Computed values

zincblende SZn was studied in PBE+D3(BJ), where its theoretical lowest direct band-gap energy E_dir equals 2.180 eV. Experiment gives it a band gap of 3.54 eV (sphalerite, 298 K).